We ran r2SCAN+rVV10 on orthorhombic Ca2InGaSe5 (space group Cmc2_1) and found that its magnitude of CQ(Ga) is 13.7 MHz and its frequency of the uppermost Ga NQR line is 7.31 MHz.
When trigonal KLiPaCl6 (space group P-31c) is calculated with r2SCAN+rVV10, the volume is 29.2 Å3/atom.
We ran r2SCAN+U+rVV10 on monoclinic CoBr2·4H2O (space group P2_1/c) and found that its Br 4p electron count per atom (filled states) is 5.6 and its band center ε_4p − E_VBM of occupied Br states is -1.05 eV.
We ran r²SCAN on monoclinic Ga2S3 (space group P2_1/c) and found that its conduction-band effective mass at 11° from the a axis is 0.54 m_e, its me* (11° from c*) is 0.98 m_e and its effective mass of electrons along the crystallographic b axis is 1.6 m_e.
When the (110) surface of ScRuNiZn (space group F-43m) (8.6 Å film) is calculated with r²SCAN, the workfunction is 3.96 eV.
When monoclinic Sr2SnO2S2 (0 1 0) (space group C2/m) (9.5 Å slab) is calculated with MACE-MPA-0 (machine-learned potential), the surface energy γ is 0.73 J/m2.
When orthorhombic Pt2Cu (space group Cmcm) is calculated with r²SCAN, the plasma energy is 4.78 eV, the Fermi-surface rms average of vF is 4.41 ×10⁵ m/s, the electrical resistivity times electron MFP is 11.3 ×10⁻¹⁶ Ω m², the smallest intraband plasma frequency is 3.82 eV, the maximum plasma frequency is 5.43 eV and the ρ0λ along the best axis is 8.95 ×10⁻¹⁶ Ω m².
We ran r²SCAN on tetragonal V2IrPd (space group P4/mmm) and found that its PDOS(EF) of vanadium 3d orbitals per eV per atom of V is 0.99, its PDOS(EF) of iridium 5d orbitals per eV per atom of Ir is 0.35 and its PDOS(EF) of palladium 4d orbitals per eV per atom of Pd is 0.14.
We ran HSE on orthorhombic Hf2ZrTiO8 (space group Cmm2) ((001) in-plane biaxial strain of -1.2%) and found that its calculated bandgap energy is 4.36 eV.
We ran r²SCAN on tetragonal La2TcPt3Si4 (space group P-4m2) and found that its Pt 5d electron count per atom (filled states) is 8.9, its Pt 5d-band center vs. EF (occupied states) is -4.34 eV, its Si 3p electron count per atom (filled states) is 2.8 and its Si 3p-band center vs. EF (occupied states) is -3.79 eV.
When BaAg(SeO3)2 (space group C2/c) is calculated with r²SCAN, the effective mass of electrons is 8.60 m_e.
We ran r²SCAN on tetragonal ZrTi2Ta (space group P4/mmm) and found that its unscreened free-electron (Drude) plasma energy is 3.62 eV, its minimum principal-axis bare plasma energy ħω_p,min is 3.18 eV, its lowest volume plasmon energy Ep is 17.73 eV, its plasmonic quality factor −ε1/ε2 at 633 nm is 0.17, its solar absorptivity of the opaque material is 41 % and its visible light transmittance of a 10 nm film is 31 %.
We ran r²SCAN on tetragonal NbMoAl6 (0 0 1) (space group P4/mmm) and found that its surface energy γ is 1.98 J/m2.
We ran r2SCAN, of the electrons alone, at long wavelengths on Mg4Mo2O9 (space group P-3c1) and found that its optical anisotropy Δn is 0.191 and its RI is 2.263.
When Bi2ZnS4 (space group Fd-3m) is calculated with r2SCAN+rVV10, the average Bader charge of Bi is 1.39 e, the average Bader charge of Zn is 1.01 e and the average Bader charge of S is -0.94 e.
When orthorhombic Sr2Ga3Ge (space group Pmm2) is calculated with r²SCAN, the calculated bandgap energy is 0.00 eV.
We ran r²SCAN on triclinic Ta2Nb6W (space group P-1) and found that its elastic modulus c45 is 8.5 GPa, its elastic modulus c46 is -13.7 GPa and its elastic modulus c56 is 0.0 GPa.
When monoclinic Nd2Ti2O7 (space group P2_1) (temperature: 300) is calculated with Boltzmann equation in r2SCAN+U, the κl,avg at T = 300 K from r²SCAN+U is 2.96 W/m·K, the lattice thermal conductivity along the least conductive direction at 300 K (BTE, r2SCAN+U) is 2.02 W/m·K, the r2SCAN+U Boltzmann-transport phonon thermal conductivity anisotropy factor (highest/lowest direction) at T = 300 K is 1.81, the average frequency-normalised phonon broadening at 300 K at the r2SCAN+U level is 2.6 % and the wave-like tunneling fraction of the lattice thermal conductivity at 300 K from the Boltzmann transport equation with r2SCAN+U is 24.40 %.
We ran r²SCAN on tetragonal LaRuGa5 (space group P4/mmm) and found that its real part of the dielectric function at 633 nm is 0.47 and its optical dielectric constant (imaginary part, 633 nm) is 18.
We ran HSE on CaSiCl (space group R-3m) and found that its calculated smallest direct band-gap energy Eg,dir is 1.81 eV and its calculated band gap with SOC is 0.49 eV.
We ran r²SCAN on orthorhombic Sc2Ni4Ga3 (space group Cmce) and found that its interband imaginary permittivity ε″ at 3 eV is 11 and its interband imaginary permittivity ε″ at 5 eV is 7.1.
When Nb2GaAl3 (space group R-3m) is calculated with PET-MAD-S 1.6 (machine-learned potential), the modulus of rigidity (Hill average) is 93.01 GPa, the aggregate Young's modulus Y (VRH) is 229.2 GPa, the C11 is 269.2 GPa, the C12 is 76.52 GPa, the C13 is 81.83 GPa and the C33 is 265.3 GPa.
We ran r²SCAN on orthorhombic SrPtIn (space group Pnma) and found that its Vzz at the Sr nucleus is 3.67 ×10²¹ V/m², its ηQ(Sr) is 0.10, its magnitude of CQ(Sr) is 27.1 MHz, its frequency of the uppermost Sr NQR line is 4.50 MHz, its Vzz at the In nucleus is -7.32 ×10²¹ V/m² and its ηQ(In) is 0.05.
We ran r²SCAN on hexagonal ordered Hf0.25Ti0.75 (space group P6/mmm) and found that its maximum magnetic moment on an individual atom is 0.68 μB, its magnetic polarization J is 0.00 T, its modulus of the electron spin polarization P(EF) is 0.00 % and its lowest energy among non-FM spin configurations, referenced to FM is -12 meV per magnetic atom.